Compound	Space group	System	Theory	Remark	Result
ScHfV2O6 (scandium hafnium vanadium oxide)	P1	-	r2SCAN+U	-	elastic stiffness constant C24 5.9 GPa; elastic stiffness constant C25 -3.5 GPa; elastic stiffness constant C26 -1.0 GPa; elastic stiffness constant C34 -5.4 GPa; elastic stiffness constant C35 -2.2 GPa; elastic stiffness constant C36 0.2 GPa
τ-MnAl	P4/mmm	(101) surface, ending in MnAl over MnAl	r²SCAN	-	outward displacement of the outermost Mn atoms relative to the slab centre 0.02 Å; outward displacement of the outermost Al atoms relative to the slab centre 0.12 Å
alpha-nickel molybdate	-	-	r2SCAN+U	-	average volume of nickel atoms by Bader partitioning 8.6 Å^3; average volume of molybdenum atoms by Bader partitioning 9.3 Å^3; average volume of oxygen atoms by Bader partitioning 13.6 Å^3
Sr2CaAlO4F	Fmmm	-	r²SCAN	-	electric field gradient Vzz at Ca 2.41 ×10²¹ V/m²; ηQ(Ca) 0.15; size of the Ca NMR quadrupolar coupling CQ 2.38 MHz; highest nuclear quadrupole resonance frequency of calcium 0.509 MHz; electric field gradient Vzz at Al -1.67 ×10²¹ V/m²; ηQ(Al) 0.28
diamond-cubic silicon	-	Zr interstitial migration, neutral charge state, unpaired electrons: 2	RPA+ on r2SCAN's orbitals	At the lowest form or the saddle a carrier is only weakly bound, and spreads over much of the supercell; r2SCAN's gap at that k-point is only 0.36 eV in one structure, and the RPA is unsure at small gaps; r2SCAN's own value at that k-point differs by 0.31 eV from that with the cell's usual sampling, so the defect's levels disperse or its state differs	migration energy barrier for 3D percolation 2.44 eV
NiAlAs (nickel aluminum arsenide)	F-43m	-	PBEsol+DMFT	-	max. long-lived d moment (PM state) 0.033 μ_B; largest instantaneous d-shell magnetic moment 0.943 μ_B; quasiparticle mass enhancement 1.091
NiIrSe4 (nickel iridium selenide)	P2/m	-	r2SCAN+rVV10	-	interband ε2 at 0.5 eV 42; interband ε2 at 0.75 eV 33; interband ε2 at 1 eV 36; interband ε2 at 1.25 eV 29; interband ε2 at 1.5 eV 23; interband ε2 at 2 eV 19
PtCrPaO6 (platinum chromium protactinium oxide)	P-31c	-	r²SCAN	-	Cr-site μ_spin magnitude (incl. SOC) 2.41 μ_B
zircon-type tantalum borate	-	-	r²SCAN	-	electric field gradient Vzz at Ta -4.16 ×10²¹ V/m²; ηQ(Ta) 0.00; size of the Ta NMR quadrupolar coupling CQ 319 MHz; highest nuclear quadrupole resonance frequency of tantalum 68.4 MHz; electric field gradient Vzz at B -0.053 ×10²¹ V/m²; ηQ(B) 0.00
KSb (potassium antimonide)	P21/c	N-on-Sb substitution (N_Sb), site 4e at 0.32 0.6 0.29	r2SCAN+rVV10 with HSE06 band edges	-	ZPL (e⁻ capture at q = +1) 1.03 eV; lattice reorganization energy λ (e⁻ capture, initial q = +1) 0.36 eV; average phonon energy for electron capture in charge state +1 17 meV; lower bound on the Huang–Rhys factor S for electron capture in charge state +1 21.4; classical barrier height Eb for radiationless electron capture at defect charge +1 0.31 eV; luminescence band maximum for radiative capture of an electron by the defect with charge +1 0.67 eV
HgGa4Sb4Te	R3m	Ga-site vacancy (V_Ga), site 3a at 0 0 0.2	r2SCAN+rVV10 with HSE06 band edges	-	unpaired electron count at charge -1 0.00; unpaired electron count at charge -2 1; unpaired electron count at charge -3 0.00
ZnScAlS4	Imma	-	r²SCAN	-	rms displacement u_rms of Zn along [100] at T = 298 K 0.101 Å; rms displacement u_rms of Zn along [010] at T = 298 K 0.093 Å; u_rms,∥c(Zn, 298 K) 0.096 Å; rms displacement u_rms of Sc along [100] at T = 298 K 0.085 Å; rms displacement u_rms of Sc along [010] at T = 298 K 0.093 Å; u_rms,∥c(Sc, 298 K) 0.093 Å